Computed values

K2Cu2HfSe4 (space group #12); r²SCAN; unit cell volume (18 atoms): 417.6 Å³; volume per atom: 23.20 Å³
La3Pt4 (space group #148); r²SCAN; unit cell volume (hexagonal axes, Z = 6): 979.9 Å³
Ni7AuIn4 (space group #187); MACE-MPA-0 (machine-learned potential); unit cell volume: 179.5 Å³; number of formula units Z: 1
Hf2RhAl3 (space group P63/mmc); r²SCAN; unit cell volume (12 atoms): 199.9 Å³; volume per atom: 16.66 Å³
TlY2CuSe4 (space group #63); r2SCAN+rVV10; unit cell volume (32 atoms): 809.3 Å³
MgCd2Zn2Se5 (space group #44); PET-OMat-S (machine-learned potential); unit cell volume: 533.8 Å³; number of formula units Z: 2
Ba3HfSn2O9 (space group P4/mmm); PET-MAD-S 1.6 (machine-learned potential); unit cell volume (15 atoms): 214.0 Å³
Tl2SrO2 (space group R-3m); HSE06; unit cell volume (hexagonal axes): 324.9 Å³; number of atoms in the cell: 15; volume per atom: 21.66 Å³
Ti2Cr6CN3 (space group #5); PBE; unit cell volume: 251.9 Å³; number of formula units Z: 2
Hf2ZrC2 (space group #166); optB88-vdW; unit cell volume (hexagonal axes, Z = 3): 228.9 Å³
SrMo2O5 (space group #12); r²SCAN; unit cell volume (Z = 16): 1541 Å³; volume per atom: 12.04 Å³
Ca2Cu(PO4)2 (space group #12); r2SCAN+U; unit cell volume (26 atoms): 333.3 Å³
Er2CoSbI2 (space group #156); r2SCAN+rVV10; unit cell volume: 175.8 Å³; number of atoms in the cell: 6
Zr3NbAg2 (space group #123); r²SCAN; unit cell volume (Z = 1): 121.6 Å³
Sr4Hf3TiO12 (space group #2); r²SCAN; unit cell volume: 264.6 Å³; number of formula units Z: 1
LaSc2N3 (space group #12); r²SCAN; unit cell volume (Z = 24): 2169 Å³; volume per atom: 15.06 Å³
Nb2VPd12 (space group I4/m); PBEsol; unit cell volume (Z = 2): 440.7 Å³
Ti3Ge3Sb2S (space group P21/m); r²SCAN; unit cell volume (Z = 2): 322.2 Å³; volume per atom: 17.90 Å³
RhAg2Au6 (space group #71); PBEsol; unit cell volume: 300.4 Å³; number of formula units Z: 2; volume per atom: 16.69 Å³
LiMn3O2F6 (space group #14); PBE+U; unit cell volume (24 atoms): 273.6 Å³
ScTiRe (space group #107); r²SCAN; unit cell volume: 109.1 Å³; number of atoms in the cell: 6
AgZnN (space group #216); MACE-MPA-0 (machine-learned potential); unit cell volume (Z = 4): 165.1 Å³
TaNb2N5 (space group Cmcm); r2SCANh; unit cell volume (Z = 4): 407.7 Å³
Ta3W2Mo (space group #10); PET-OMat-S (machine-learned potential); unit cell volume (Z = 1): 102.2 Å³